68SiO2·32CaO glass
functional: r²SCAN+rVV10
remark: a learned potential made the glass; this method failed its lab check; its conductivities tend to be low
kAF (T = 600 K): 0.973 W m⁻¹ K⁻¹

Ni1 Ti2 V1 (P4/mmm)
functional: DFT-r2SCAN
interband contribution to ε2 at 0.5 eV: 93
interband contribution to ε2 at 0.75 eV: 42
interband contribution to ε2 at 1 eV: 35
interband contribution to ε2 at 1.25 eV: 34
interband contribution to ε2 at 1.5 eV: 33
interband contribution to ε2 at 2 eV: 18

In1 Nb6 V1 (Pm-3)
functional: SOGGA11
volume: 18 Å³ per atom

Li2YbNb2O7 (Imm2)
functional: DFT-r2SCAN
N_5d(EF) of Yb in states/(eV·Yb atom): 0.022
N_4f(EF) of Yb in states/(eV·Yb atom): 4.71
N_4d(EF) of Nb in states/(eV·Nb atom): 0.26
N_2p(EF) of O in states/(eV·O atom): 0.018

B34 O9 S28 (R3)
functional: r²SCAN+rVV10
mass per unit volume: 2.41 g/cc
energy relative to competing phases: 28 meV/atom
cohesive energy: 5.49 eV atom⁻¹

Na2Au2SeS (Amm2)
functional: DFT-r2SCAN
selenium electric field gradient (Vzz): -23.9 ×10²¹ V/m²
EFG asymmetry (Se): 0.53
sulfur electric field gradient (Vzz): -10.7 ×10²¹ V/m²
EFG asymmetry (S): 0.53
absolute value of eQV_zz/h at the sulfur nucleus: 17.9 MHz
highest NQR transition frequency for S: 9.39 MHz

ordered Hf0.2Zr0.8 (Immm)
functional: DFT-HSE06
remark: doubtful: the cells may differ in a second way, such as a distortion that only some of them made, so their differences needn't come from the stated change
lowest optical-branch frequency at the BZ center (negative for an imaginary mode): 59.81 cm-1

Ag1 Ba3 Bi1 O6 (R-3c)
functional: GW (G0W0@r²SCAN)
calculated E_gap: 3.0 eV

Li3Y3PaS8 (R-3m)
functional: DFT-r2SCAN
magnetic moment on the protactinium atom: 0.88 Bohr magnetons

Ba1 Br1 O6 Rh1 (P312)
functional: DFT-PBEsol
remark: doubtful: two programs disagree under PBEsol
average electron effective mass: 2.69 m0

Ca2Au17 (R-3m), (10-11) surface
functional: DFT-r2SCAN
E_surf: 0.8 J/m²

Cs3 Ge1 Se3 (C2/m)
functional: r²SCAN+rVV10
calculated E_gap: 2.0 eV